Formula	Symmetry	Method	Volume [Å³ per atom]
Ga$_5$P$_3$AsSb	R3m	HSE	22.5
X2-Sc$_2$SiO$_5$	-	r²SCAN	11.7
ZrRu$_2$Ge	P4/mmm	LDA	14.7
K8PbTe6	I-42m	r2SCAN+rVV10	36.7